Simulation summary

At the r²SCAN level, LiRhZnSn intermetallic in F-43m shows a reflectivity at 450 nm of 43 %, a reflectivity at 550 nm of 41 %, a reflectivity at 633 nm of 37 % and a reflectivity at 650 nm of 40 %.
At the r²SCAN level, Y3NbPt12 intermetallic in P4/mmm shows a reflectivity at 450 nm of 62 %, a reflectivity at 550 nm of 59 %, a reflectivity at 633 nm of 59 % and a reflectivity at 650 nm of 58 %.
According to r²SCAN, Ni2Ir intermetallic in P-3m1 has a reflectivity at 450 nm of 70 %, a reflectivity at 550 nm of 68 %, a reflectivity at 633 nm of 70 % and a reflectivity at 650 nm of 71 %.
At the r²SCAN level, strontium iridium aluminum silicide (Sr2Ir2AlSi) in P4mm shows a reflectivity at 450 nm of 34 %, a reflectivity at 550 nm of 46 %, a reflectivity at 633 nm of 48 % and a reflectivity at 650 nm of 49 %.
According to r²SCAN, Y3Ru2Ga4 intermetallic in C2/m has a reflectivity at 450 nm of 48 %, a reflectivity at 550 nm of 50 %, a reflectivity at 633 nm of 52 % and a reflectivity at 650 nm of 52 %.
According to r²SCAN, barium magnesium rhodium silicide (BaMgRhSi) in P4/nmm has a reflectivity at 450 nm of 38 %, a reflectivity at 550 nm of 42 %, a reflectivity at 633 nm of 49 % and a reflectivity at 650 nm of 51 %.
According to r²SCAN, NiRu4Ga5 in P4/mmm has a reflectivity at 450 nm of 43 %, a reflectivity at 550 nm of 39 %, a reflectivity at 633 nm of 35 % and a reflectivity at 650 nm of 38 %.
At the r²SCAN level, CuSe2 in Pnnm shows a reflectivity at 450 nm of 40 %, a reflectivity at 550 nm of 31 %, a reflectivity at 633 nm of 28 % and a reflectivity at 650 nm of 27 %.
At the r²SCAN level, Nb8Pt intermetallic in I4/mmm shows a reflectivity at 450 nm of 57 %, a reflectivity at 550 nm of 63 %, a reflectivity at 633 nm of 67 % and a reflectivity at 650 nm of 67 %.
According to r²SCAN, lanthanum copper silicide (La2CuSi) in Amm2 has a reflectivity at 450 nm of 49 %, a reflectivity at 550 nm of 54 %, a reflectivity at 633 nm of 51 % and a reflectivity at 650 nm of 50 %.
According to r²SCAN, barium palladium gallium silicide (Ba2Pd4Ga3Si) in P-4m2 has a reflectivity at 450 nm of 50 %, a reflectivity at 550 nm of 66 %, a reflectivity at 633 nm of 69 % and a reflectivity at 650 nm of 70 %.
At the r²SCAN level, TiPt2Cu intermetallic in Pmmn shows a reflectivity at 450 nm of 53 %, a reflectivity at 550 nm of 59 %, a reflectivity at 633 nm of 56 % and a reflectivity at 650 nm of 56 %.
At the r²SCAN level, SrGaAl in P4/nmm shows a reflectivity at 450 nm of 58 %, a reflectivity at 550 nm of 62 %, a reflectivity at 633 nm of 57 % and a reflectivity at 650 nm of 56 %.
At the r²SCAN level, lanthanum copper nitride (La3CuN) in Pnma shows a reflectivity at 450 nm of 40 %, a reflectivity at 550 nm of 53 %, a reflectivity at 633 nm of 58 % and a reflectivity at 650 nm of 59 %.
At the r²SCAN level, Ag2AuZn4 intermetallic in Cmmm shows a reflectivity at 450 nm of 65 %, a reflectivity at 550 nm of 72 %, a reflectivity at 633 nm of 80 % and a reflectivity at 650 nm of 80 %.
According to r²SCAN, monoclinic Ni3Ta has a reflectivity at 450 nm of 58 %, a reflectivity at 550 nm of 56 %, a reflectivity at 633 nm of 56 % and a reflectivity at 650 nm of 56 %.
According to r²SCAN, strontium platinum arsenide (SrPtAs) in I41md has a reflectivity at 450 nm of 34 %, a reflectivity at 550 nm of 43 %, a reflectivity at 633 nm of 44 % and a reflectivity at 650 nm of 46 %.
At the r²SCAN level, SrGa2Si2 in I4/mmm shows a reflectivity at 450 nm of 57 %, a reflectivity at 550 nm of 55 %, a reflectivity at 633 nm of 57 % and a reflectivity at 650 nm of 58 %.
At the r²SCAN level, YPt3P in P4mm shows a reflectivity at 450 nm of 51 %, a reflectivity at 550 nm of 54 %, a reflectivity at 633 nm of 59 % and a reflectivity at 650 nm of 60 %.
According to r2SCAN+rVV10, thallium rhodium bromide (Tl2RhBr6) in Fm-3m has a reflectivity at 450 nm of 28 %, a reflectivity at 550 nm of 25 %, a reflectivity at 633 nm of 21 % and a reflectivity at 650 nm of 20 %.
At the r²SCAN level, Mg3Ga2Sn2 intermetallic in C2/m shows a reflectivity at 450 nm of 65 %, a reflectivity at 550 nm of 60 %, a reflectivity at 633 nm of 54 % and a reflectivity at 650 nm of 53 %.
According to r²SCAN, Ti2Cu3 intermetallic in P4/nmm has a reflectivity at 450 nm of 47 %, a reflectivity at 550 nm of 55 %, a reflectivity at 633 nm of 54 % and a reflectivity at 650 nm of 54 %.
According to r²SCAN, Mg4CuIn3 intermetallic in P4/mmm has a reflectivity at 450 nm of 76 %, a reflectivity at 550 nm of 86 %, a reflectivity at 633 nm of 85 % and a reflectivity at 650 nm of 84 %.
According to r²SCAN, NiSiTe in Pca21 has a reflectivity at 450 nm of 61 %, a reflectivity at 550 nm of 60 %, a reflectivity at 633 nm of 59 % and a reflectivity at 650 nm of 59 %.
At the r²SCAN level, Cu4Au2Al intermetallic in Cmmm shows a reflectivity at 450 nm of 60 %, a reflectivity at 550 nm of 66 %, a reflectivity at 633 nm of 75 % and a reflectivity at 650 nm of 77 %.
At the r²SCAN level, LaAgZnGa2 intermetallic in I-4m2 shows a reflectivity at 450 nm of 52 %, a reflectivity at 550 nm of 51 %, a reflectivity at 633 nm of 51 % and a reflectivity at 650 nm of 50 %.
According to r²SCAN, Pt2ZnIn2 intermetallic in Immm has a reflectivity at 450 nm of 45 %, a reflectivity at 550 nm of 54 %, a reflectivity at 633 nm of 60 % and a reflectivity at 650 nm of 61 %.
At the r2SCAN+rVV10 level, indium tin selenide (In2SnSe) in I-42d shows a reflectivity at 450 nm of 38 %, a reflectivity at 550 nm of 39 %, a reflectivity at 633 nm of 42 % and a reflectivity at 650 nm of 42 %.
According to r²SCAN, Ti3MnRu2 intermetallic in P4/mmm has a reflectivity at 450 nm of 53 %, a reflectivity at 550 nm of 54 %, a reflectivity at 633 nm of 58 % and a reflectivity at 650 nm of 57 %.
According to r²SCAN, BaCaPt4 in F-43m has a reflectivity at 450 nm of 39 %, a reflectivity at 550 nm of 65 %, a reflectivity at 633 nm of 65 % and a reflectivity at 650 nm of 65 %.
At the r²SCAN level, BaSrIn2 in P4/mmm shows a reflectivity at 450 nm of 58 %, a reflectivity at 550 nm of 59 %, a reflectivity at 633 nm of 55 % and a reflectivity at 650 nm of 56 %.
At the r²SCAN level, VNi6Cu2 intermetallic in P-62m shows a reflectivity at 450 nm of 64 %, a reflectivity at 550 nm of 65 %, a reflectivity at 633 nm of 64 % and a reflectivity at 650 nm of 65 %.